Calculated properties

Compound  Symmetry  Functional  Magnetization M [μ_B/atom]
triclinic Ac<sub>2</sub>BiIrO<sub>8</sub>  P-1  DFT-r2SCAN  0.00
rhombohedral KInO<sub>2</sub>  R-3m  HSE06+D3  0.00